HSE06+SOC gives electrons in MgSiO3 post-perovskite [Cmcm] a maximum power factor per unit relaxation time (PF/τ) at 300 K of 2.7 ×10¹⁰ W/(m K² s), a maximum power factor per unit relaxation time (PF/τ) at 600 K of 7.4 ×10¹⁰ W/(m K² s) and a maximum power factor per unit relaxation time (PF/τ) at 900 K of 13 ×10¹⁰ W/(m K² s).